DFT results

When chalcopyrite lithium indium ditelluride (LiInTe2) is calculated with r2SCAN+rVV10, the vibrational entropy at 50 K is 33.6 J/(mol K), the vibrational entropy at 100 K is 71.2 J/(mol K), the vibrational entropy at 200 K is 125.2 J/(mol K), the vibrational entropy at 298 K is 161.6 J/(mol K), the vibrational entropy at 600 K is 228.8 J/(mol K) and the vibrational entropy at 1000 K is 279.2 J/(mol K).
When HfNb3S6 (P6322) is calculated with r2SCAN, the energy above the convex hull is 23 meV/atom, the E_coh is 5.77 eV atom⁻¹, the density of states at the Fermi level is 0.37 per eV per atom, the unrenormalized Sommerfeld coefficient γ0 is 8.6 mJ/(mol K²), the calculated density is 5.74 g/cc and the heat of formation with spin-orbit effects included is -1.433 eV atom⁻¹.
When Zr2Zn2In (P4/mbm) is calculated with r2SCAN, the energy above the convex hull is 47 meV/atom, the E_coh is 3.71 eV atom⁻¹, the density of states at the Fermi level is 0.42 per eV per atom, the unrenormalized Sommerfeld coefficient γ0 is 5.00 mJ/(mol K²) and the calculated density is 7.49 g/cc.
When rhombohedral Cs2LiAl3F12 (No. 166) is calculated with r2SCAN, the vibrational entropy at 50 K is 50 J/(mol K), the vibrational entropy at 100 K is 131 J/(mol K), the vibrational entropy at 200 K is 290 J/(mol K), the vibrational entropy at 298 K is 421 J/(mol K), the vibrational entropy at 600 K is 697 J/(mol K) and the vibrational entropy at 1000 K is 916 J/(mol K).
We ran r2SCAN+DMFT at 600 K with a fixed double counting on alpha-pentatantalum trisilicide (Ta5Si3) (No. 140) and found that its magnetic-ion contribution to the states at the poorer edge of the DMFT gap (0 if there is no gap or a wide band sets it) is 0.00 % and its electronic heat capacity coefficient by DMFT is 6.08 mJ/(mol K²).
We ran PBEsol+DMFT on CaRhCoP2 (I-4m2) and found that its Sommerfeld coefficient γ is 9.625 mJ/(mol K²).
We ran PBEsol+DMFT on a film with its surfaces parallel to the (001) planes of TiTaSn (~7 Å thick, outermost Sn replaced by Pb) and found that its Sommerfeld coefficient γ is 6.594 mJ/(mol K²).
When cubic TiCo4Cu (No. 216) is calculated with PBEsol+DMFT, the Sommerfeld coefficient γ is 71.64 mJ/(mol K²).
In experiments on CaH2 (Pnma), the heat capacity is 41 J/(mol K) (298.15 K). We ran r2SCAN, harmonic, at constant volume on α-calcium dihydride (CaH2) and found that its r2SCAN harmonic phonon heat capacity at 298 K is 37.8 J/(mol K).
When tetragonal Cu2BeSiSe4 (No. 121) is calculated with r2SCAN, the vibrational entropy at 50 K is 28.0 J/(mol K), the vibrational entropy at 100 K is 84.0 J/(mol K), the vibrational entropy at 200 K is 179.2 J/(mol K), the vibrational entropy at 298 K is 247.2 J/(mol K), the vibrational entropy at 600 K is 379.2 J/(mol K) and the vibrational entropy at 1000 K is 479.2 J/(mol K).
We ran r2SCAN on hexagonal Pt2SnSb (No. 187) and found that its energy above the convex hull is 0.0 meV/atom, its E_coh is 4.82 eV atom⁻¹, its density of states at the Fermi level is 0.36 per eV per atom, its unrenormalized Sommerfeld coefficient γ0 is 3.36 mJ/(mol K²), its calculated density is 12.74 g/cc and its heat of formation with spin-orbit effects included is -0.490 eV atom⁻¹.
We ran PBEsol+DMFT on hexagonal RuNiP (No. 189) and found that its Sommerfeld coefficient γ is 7.047 mJ/(mol K²).
When cubic Nb3Sb2Te5 (No. 217) is calculated with r2SCAN, quasi-harmonic to first order, at constant pressure, with the electrons' part, if any, the heat capacity at constant pressure at 300 K (r2SCAN) is 240 J/(mol K).
When orthorhombic Y4Pd3Ge (No. 25) is calculated with r2SCAN, the energy above the convex hull is 24 meV/atom, the E_coh is 5.01 eV atom⁻¹, the density of states at the Fermi level is 0.68 per eV per atom, the unrenormalized Sommerfeld coefficient γ0 is 12.80 mJ/(mol K²) and the calculated density is 6.85 g/cc.
When BaMo2O4(PO4)2 (P21/c) (element: Ba) is calculated with r2SCAN, harmonic, at constant volume, the r2SCAN harmonic phonon heat capacity at 298 K is 286 J/(mol K).
We ran r2SCAN on monoclinic Pd19Ge12 (No. 5) and found that its energy above the convex hull is 72 meV/atom, its E_coh is 4.43 eV atom⁻¹, its density of states at the Fermi level is 0.32 per eV per atom, its unrenormalized Sommerfeld coefficient γ0 is 23.6 mJ/(mol K²) and its calculated density is 9.78 g/cc.
We ran PBEsol+DMFT on the (110) surface of Ti4VGa5 (P4/mmm) (3.9 Å film) and found that its Sommerfeld coefficient γ is 154.4 mJ/(mol K²).
When Zr5Co6Zn (Immm) is calculated with r2SCAN, the energy above the convex hull is 30 meV/atom, the E_coh is 5.13 eV atom⁻¹, the density of states at the Fermi level is 0.38 per eV per atom, the unrenormalized Sommerfeld coefficient γ0 is 10.8 mJ/(mol K²) and the calculated density is 7.73 g/cc.
When orthorhombic C8H12S2 (No. 64) is calculated with r2SCAN+rVV10, the vibrational entropy at 50 K is 29 J/(mol K), the vibrational entropy at 100 K is 73 J/(mol K), the vibrational entropy at 200 K is 147 J/(mol K), the vibrational entropy at 298 K is 211 J/(mol K), the vibrational entropy at 600 K is 389 J/(mol K) and the vibrational entropy at 1000 K is 579 J/(mol K).
When trigonal Cu21Mn3Si3O12(PO4)5 (No. 143) (temperature: 300) is calculated with self-consistent phonons (a learned potential corrected by r2SCAN, on DFT's structure as the potential relaxed it when warm), the SCPH phonon free energy at 300 K using a machine-learned potential corrected to r2SCAN is 27.4 meV/atom, the SCPH phonon entropy Sph(300 K) from an ML potential with an r²SCAN correction is 1581 J/(mol K) and the σ^A (300 K, SCPH, r2SCAN-corrected MLIP, no zero-point motion) is 0.28.
We ran PBEsol+DMFT on rhombohedral Ti2GeN (No. 166) and found that its Sommerfeld coefficient γ is 6.544 mJ/(mol K²).
We ran r2SCAN on NbNi6Sb (Pmm2) and found that its energy above the convex hull is 58 meV/atom, its E_coh is 4.76 eV atom⁻¹, its density of states at the Fermi level is 0.68 per eV per atom, its unrenormalized Sommerfeld coefficient γ0 is 12.80 mJ/(mol K²), its calculated density is 9.60 g/cc and its heat of formation with spin-orbit effects included is -0.145 eV atom⁻¹.
When tetragonal MgPd7Te2 (No. 139) is calculated with r2SCAN, the energy above the convex hull is 44 meV/atom, the E_coh is 3.88 eV atom⁻¹, the density of states at the Fermi level is 0.46 per eV per atom, the unrenormalized Sommerfeld coefficient γ0 is 10.9 mJ/(mol K²), the calculated density is 9.52 g/cc and the heat of formation with spin-orbit effects included is -0.375 eV atom⁻¹.
When tetragonal ScMg2Ru (No. 99) is calculated with r2SCAN, the energy above the convex hull is 56 meV/atom, the E_coh is 3.66 eV atom⁻¹, the density of states at the Fermi level is 0.45 per eV per atom, the unrenormalized Sommerfeld coefficient γ0 is 4.28 mJ/(mol K²) and the calculated density is 4.16 g/cc.